Calculated properties

With PBE, we obtain for Al2YLuO6 in P4/mmm, No. 123 a unit-cell volume of 100.9 Å³ and a number of formula units Z of 1.
Calculations on Mo2N in P42/mnm with PBEsol yield a unit-cell volume (Z = 2) of 72.85 Å³.
With PBEsol, we obtain for Pb2ZnSSe2 in P-3m1 a unit-cell volume (6 atoms) of 143.3 Å³.
Calculations on MnAg9O2 in P-3m1 with r2SCAN yield a unit-cell volume (12 atoms) of 186.8 Å³.
Calculations on Al3PAs2 in I-4m2, No. 119 with LDA yield a unit-cell volume (Z = 2) of 259.0 Å³.
With r2SCAN, we obtain for ZrGa2ZnN4 in P3m1, No. 156 a unit-cell volume (Z = 1) of 94.72 Å³ and a volume per atom of 11.84 Å³.
Calculations on tetragonal rutile SnO2 with rigid-ion Morse (force field) yield a unit-cell volume (Z = 2) of 71.80 Å³ and a volume per atom of 11.97 Å³.
Calculations on Mn4V2GeSi in P4/mmm, No. 123 with r2SCAN yield a unit-cell volume of 91.51 Å³ and a number of formula units Z of 1.
With HSE06, we obtain for BaGe4O9 in P321, No. 150 a unit-cell volume (42 atoms) of 560.7 Å³.
With PBEsol, we obtain for NbTaC2 in P-6m2, No. 187 a unit-cell volume of 51.52 Å³ and a number of formula units Z of 1.
With rVV10, we obtain for PbSnCl6 in Pmma a unit-cell volume of 464.6 Å³, a number of formula units Z of 2 and a volume per atom of 29.04 Å³.
With HSE06, we obtain for Ni2PtPd in P4/mmm, No. 123 a unit-cell volume (4 atoms) of 54.25 Å³ and a volume per atom of 13.56 Å³.
Calculations on GeSi7C8 in P3m1, No. 156 with PBE yield a unit-cell volume of 171.0 Å³, a number of formula units Z of 1 and a volume per atom of 10.69 Å³.
Calculations on CrMgB4 in Immm, No. 71 with r2SCAN yield a unit-cell volume (12 atoms) of 102.0 Å³.
Calculations on Ni3Au7 in C2/m, No. 12 with PBEsol yield a unit-cell volume (Z = 2) of 301.0 Å³.
With MACE-MPA-0 (machine-learned potential), we obtain for Hf2Ti2Al3 in Cmmm a unit-cell volume (Z = 2) of 248.8 Å³.
Calculations on Pu2TlCl6 in C2/m, No. 12 with r2SCAN+U yield a unit-cell volume of 623.3 Å³, a number of formula units Z of 2 and a volume per atom of 34.63 Å³.
With r2SCAN, we obtain for Cr4Sc2Ge5 in Ibam, No. 72 a unit-cell volume (Z = 4) of 697.8 Å³.
Calculations on RuSrTeO6 in P312, No. 149 with HSE06 yield a unit-cell volume of 126.9 Å³ and a number of formula units Z of 1.
With r2SCAN, we obtain for Cd2Cu9Ge in P4/mmm, No. 123 a unit-cell volume (Z = 1) of 157.6 Å³.
Calculations on Sc5Al2InN8 in Cmm2 with PET-MAD-S 1.6+D3(BJ) (machine-learned potential) yield a unit-cell volume of 340.7 Å³ and a number of atoms in the cell of 32.
With r2SCAN, we obtain for Sn2Al2Se3S in Fmm2, No. 42 a unit-cell volume of 824.5 Å³, a number of formula units Z of 4 and a volume per atom of 25.77 Å³.
Calculations on LiCaP in P63/mmc, No. 194 with r2SCAN yield a unit-cell volume (6 atoms) of 115.7 Å³.
Calculations on Mo3S5Se in P3m1 with rVV10 yield a unit-cell volume of 170.0 Å³, a number of formula units Z of 1 and a volume per atom of 18.89 Å³.